compound, symmetry, functional, remark, result
Mo1 P2 Ru2 Zr1, "Pmn21, No. 31", GGA-PBEsol, -, total magnetization 0.00 μB per formula unit
Ca1 Gd1 I5, "P1, No. 1", r²SCAN, the magnetic order is undecided, magnetic moment 7.0 μB per formula unit
Rh1 Zn2, "P4/mmm, No. 123", r²SCAN, -, net moment m per formula unit 0.00 μB
B3 O6 Sn1, "Pa-3, No. 205", r²SCAN, -, total spin moment 0.00 μB/formula unit
Au2 S3 Si1, "P21/c, No. 14", r2SCAN+rVV10, -, net magnetic moment 0.00 μB/formula unit
Y2NiGe3, Fddd, r²SCAN, -, magnetic moment 0.00 μB/formula unit
Dy1 Li2 Pb1, "Fm-3m, No. 225", r²SCAN, other calculations of this phase find no net moment, magnetic moment 4.52 μB per formula unit
Y2Bi, I4/mmm, r2SCAN+rVV10, -, net moment per formula unit 1.18 μB
Cu1 Hf2, "I4/mcm, No. 140", r²SCAN, -, total magnetization 0.00 μB per formula unit
Ba1 Bi1 Cr2 O8, "C2/m, No. 12", r2SCAN+U, -, total magnetization 1.00 μB per formula unit
SnSb (tin antimonide), "P-3m1, No. 164", r2SCAN+rVV10, -, net moment 0.00 μB/formula unit
Ra1 Se5 Sn2, "Pbam, No. 55", r2SCAN+rVV10, -, net magnetic moment 0.00 μB per formula unit
Ba1 Mg3 O12 Tl1 V3, "C2/c, No. 15", r²SCAN, -, net moment 0.00 μB/formula unit
In2Co3Ni3C2, P-4m2, GGA-PBEsol, -, magnetic moment per formula unit 0.27 μB
B3 Co3 Mn2 Mo1, "Pmma, No. 51", r²SCAN, -, total spin moment 10.0 μB per formula unit
Ni7 Tc1, "Fm-3m, No. 225", r²SCAN, -, total spin moment 6.52 μB per formula unit